## MgBe3Se4 (No. 215)
DFT (r2SCAN) results
average linear thermal expansion coefficient at room temperature: 7.280 ×10⁻⁶ K⁻¹
Grüneisen γ(300 K): 0.866
Cp(300 K): 168.72 J/(mol K)
S at 298.15 K: 195.92 J/(mol K)

## cadmium(II) telluride (CdTe) (No. 36)
DFT (PBEsol) results
average linear thermal expansion coefficient at room temperature: 3.918 ×10⁻⁶ K⁻¹
Grüneisen γ(300 K): 0.412
Cp(300 K): 48.78 J/(mol K)
S at 298.15 K: 95.80 J/(mol K)
measured: CdTe (F-43m): linear thermal expansion coefficient = 5 10⁻⁶/K (300 K), standard entropy = 100 J/(mol K) (single crystal, 298 K); CdTe (cubic, F-43m): heat capacity = 49.2 J/(mol K) (300 K); CdTe (zincblende, F-43m): Grüneisen parameter = -0.85 (low-temperature limit, from thermal expansion)

## B2 TiRu
DFT (r2SCAN) results
average linear thermal expansion coefficient at room temperature: 6.176 ×10⁻⁶ K⁻¹
Grüneisen γ(300 K): 1.629
Cp(300 K): 46.02 J/(mol K)
S at 298.15 K: 51.82 J/(mol K)

## common salt (NaCl)
DFT (PBEsol) results
average linear thermal expansion coefficient at room temperature: 38.09 ×10⁻⁶ K⁻¹
Grüneisen γ(300 K): 1.650
Cp(300 K): 50.54 J/(mol K)
S at 298.15 K: 71.98 J/(mol K)
measured: linear thermal expansion coefficient = 39.6 10⁻⁶/K, Grüneisen parameter = 1.61 (298 K, from expansion), heat capacity = 50.51 J/(mol K) (298 K), standard entropy = 72.1 J/(mol K) (halite, 298.15 K)

## TiGaN2 (No. 123)
PET-OMAD-S (machine-learned potential) results
average linear thermal expansion coefficient at room temperature: 10.57 ×10⁻⁶ K⁻¹
Grüneisen γ(300 K): 2.468
Cp(300 K): 78.08 J/(mol K)
S at 298.15 K: 68.16 J/(mol K)

## Ru3Zr2Si (P-3m1)
DFT (r2SCAN) results
average linear thermal expansion coefficient at room temperature: 6.969 ×10⁻⁶ K⁻¹
Grüneisen γ(300 K): 1.868
Cp(300 K): 139.92 J/(mol K)
S at 298.15 K: 170.04 J/(mol K)

## rock-salt SrSe (Fm-3m)
DFT (PBEsol) results
average linear thermal expansion coefficient at room temperature: 14.45 ×10⁻⁶ K⁻¹
Grüneisen γ(300 K): 1.456
Cp(300 K): 49.42 J/(mol K)
S at 298.15 K: 81.22 J/(mol K)

## indium orthophosphate (InPO4) (No. 141)
DFT (r2SCAN) results
average linear thermal expansion coefficient at room temperature: 5.818 ×10⁻⁶ K⁻¹
linear thermal expansion coefficient perpendicular to the c axis at room temperature: 7.179 ×10⁻⁶ K⁻¹
linear thermal expansivity along c at room temperature: 3.098 ×10⁻⁶ K⁻¹
Grüneisen γ(300 K): 1.058
Cp(300 K): 100.44 J/(mol K)
S at 298.15 K: 97.02 J/(mol K)

## TiPtSi (No. 216)
DFT (PBEsol) results
average linear thermal expansion coefficient at room temperature: 6.323 ×10⁻⁶ K⁻¹
Grüneisen γ(300 K): 1.543
Cp(300 K): 67.14 J/(mol K)
S at 298.15 K: 78.21 J/(mol K)

## PdIn2 (No. 225)
PET-OMAD-S (machine-learned potential) results
average linear thermal expansion coefficient at room temperature: 18.57 ×10⁻⁶ K⁻¹
Grüneisen γ(300 K): 2.419
Cp(300 K): 75.81 J/(mol K)
S at 298.15 K: 128.70 J/(mol K)

## rutile tin(IV) oxide (SnO2) (No. 136)
PET-OMAD-S (machine-learned potential) results
average linear thermal expansion coefficient at room temperature: 4.070 ×10⁻⁶ K⁻¹
Grüneisen γ(300 K): 0.848
Cp(300 K): 56.88 J/(mol K)
S at 298.15 K: 55.95 J/(mol K)
measured: linear thermal expansion coefficient = 3.4 10⁻⁶/K (rutile), Grüneisen parameter = 0.88, heat capacity = 52.59 J/(mol K) (cassiterite, 298 K), standard entropy = 49 J/(mol K) (tetragonal, 298.15 K)

## wurtzite boron monophosphide (BP) (No. 186)
DFT (PBEsol) results
average linear thermal expansion coefficient at room temperature: 2.635 ×10⁻⁶ K⁻¹
Grüneisen γ(300 K): 0.636
Cp(300 K): 29.40 J/(mol K)
S at 298.15 K: 20.20 J/(mol K)
measured: BP (F-43m): linear thermal expansion coefficient = 3.6 10⁻⁶/K (300 K), heat capacity = 29.6 J/(mol K) (300 K); BP (zincblende, F-43m): standard entropy = 26.8 J/(mol K) (298.15 K)

## TiNiGe (No. 62)
DFT (r2SCAN) results
remark: doubtful: differences from other cells or methods may come from unequal k-meshes, smearings or other settings
average linear thermal expansion coefficient at room temperature: 9.249 ×10⁻⁶ K⁻¹
Grüneisen γ(300 K): 1.724
Cp(300 K): 69.09 J/(mol K)
S at 298.15 K: 80.31 J/(mol K)

## Sc4Ni3PtSb4 (P-43m)
DFT (r2SCAN) results
average linear thermal expansion coefficient at room temperature: 9.597 ×10⁻⁶ K⁻¹
Grüneisen γ(300 K): 1.657
Cp(300 K): 284.5 J/(mol K)
S at 298.15 K: 377.0 J/(mol K)

## yttrium trialuminide (YAl3) (No. 166)
DFT (PBEsol) results
average linear thermal expansion coefficient at room temperature: 13.55 ×10⁻⁶ K⁻¹
Grüneisen γ(300 K): 1.650
Cp(300 K): 93.72 J/(mol K)
S at 298.15 K: 107.04 J/(mol K)

## CaIn3Pd4 (No. 229)
DFT (r2SCAN) results
average linear thermal expansion coefficient at room temperature: 19.98 ×10⁻⁶ K⁻¹
Grüneisen γ(300 K): 2.980
Cp(300 K): 206.32 J/(mol K)
S at 298.15 K: 348.80 J/(mol K)